Calculated properties

We ran DFT-r2SCAN on CoB (cobalt monoboride) (space group Pnma) (-1.6% biaxial strain in the (001) plane) and found that its lowest optical phonon at the zone centre (negative if imaginary) is 216.6 cm⁻¹.
We ran DFT-r2SCAN on Mg2IrAg2 (space group I4/mmm) and found that its mean interband ε2 from 800 to 2500 nm is 27.
When CH7F5N6O2S (space group P-1) is calculated with r2SCAN with spin–orbit coupling, the r2SCAN gap with the coupling is 3.94 eV.
We ran DFT-HSE06 on the carbon interstitial (C(i)) in cubic yttrium(III) oxide (space group Ia-3) and found that its transition level above valence band (+4/+2) is 2.43 eV, its transition level below conduction band (+4/+2) is 3.22 eV, its transition level above valence band (+2/+1) is 3.18 eV, its transition level below conduction band (+2/+1) is 2.47 eV, its transition level above valence band (+1/0) is 3.70 eV and its transition level below conduction band (+1/0) is 1.96 eV.
We ran r2SCAN, from the optical spectrum on Ti3CoSe6 (space group R-3) and found that its plasma energy of the free electrons is 1.81 eV.
We ran HSE06 with spin–orbit coupling on electrons in BiGeF7 (space group P21) and found that its Seebeck coefficient at 600 K (doping 1e+18 per cm³) is -633 μV/K, its Seebeck coefficient at 600 K (doping 1e+19 per cm³) is -436 μV/K, its Seebeck coefficient at 600 K (doping 1e+20 per cm³) is -248 μV/K and its Seebeck coefficient at 600 K (doping 1e+21 per cm³) is -111 μV/K.
We ran r2SCAN with HSE06 band edges on a missing oxygen atom (Va(O)) in YVO4 (yttrium vanadate) (space group I4_1/amd) (remark: further charges may be stable) and found that its transition level above valence band (+2/+1) is 2.87 eV, its transition level below conduction band (+2/+1) is 1.62 eV, its transition level above valence band (+1/0) is 3.58 eV and its transition level below conduction band (+1/0) is 0.92 eV.
We ran DFT-r2SCAN on CuMg3Y4 (space group P4/mmm) and found that its log moment slope with log volume is 0.74 and its hydrostatic bulk modulus is 48.0 GPa.
When orthorhombic Nb2C(100) on β-BaCu4S3(010) is calculated with r2SCAN+rVV10 (remark: this method failed a lab check: work of separation), the work of separation is 2.28 J/m².
When Ca2NBr (calcium nitride bromide) (space group R-3m) is calculated with HSE06+BSE, the binding energy of the lowest direct exciton is 0.596 eV, the energy of the lowest bright exciton is 3.023 eV and the refractive index at 589 nm with excitons is 2.332.
We ran r2SCAN+rVV10 on SnBa3N (space group P6_3/mmc) and found that its interband ε2 (0.5 eV) is 18, its interband ε2 (0.75 eV) is 5.1, its interband ε2 (1 eV) is 2.2, its interband ε2 (1.25 eV) is 2.4, its interband ε2 (1.5 eV) is 6.2 and its interband ε2 (2 eV) is 8.7.
We ran DFT-r2SCAN on Ti8C2N3 (space group C2/m) and found that its states at the Fermi level per eV per atom of its element (Ti 3d) is 0.76, its states at the Fermi level per eV per atom of its element (C 2p) is 0.047 and its states at the Fermi level per eV per atom of its element (N 2p) is 0.047.